| compound | symmetry | method | remark | result |
|---|---|---|---|---|
| MnCo7 | R-3m | r2SCAN | - | net magnetic moment 15.90 μB/formula unit |
| MnIn2TiO6 | P-6m2 | LDA | another spin order may be lower | total spin moment per formula unit 3.47 μB |
| CaAgI3 | R-3c | r²SCAN+rVV10 | - | magnetic moment per formula unit 0.00 μB |
| FeCuPd8Pt | Cm | PBEsol | another spin order may be lower | net magnetic moment 5.10 μB/formula unit |
| CrAg3 | I4/mmm | HSE06 | - | magnetic moment per formula unit 0.00 μB |
| UCu2 | Cmcm | PBEsol | another spin order may be lower | net moment 2.42 μB/formula unit |
| Bi2As | C2/m | r²SCAN+rVV10 | - | net magnetisation 0.00 μB per formula unit |
| MnFe2Ge | F-43m | PBEsol | - | total spin moment 3.05 μB/formula unit |
| χ-WCo3 | - | PW91 | other calculations of this phase find no net moment | total spin moment 0.87 μB per formula unit |
| KNiSbO4 | Cm | r²SCAN+U | - | net moment per formula unit 0.00 μB |
| TiTa3B2N2 | Pmmn | r2SCAN | - | magnetic moment 0.00 μB/formula unit |
| Rh2FeAl | P4/mmm | v2-sregTM | other calculations of this phase find no net moment | net magnetic moment 4.19 μB per formula unit |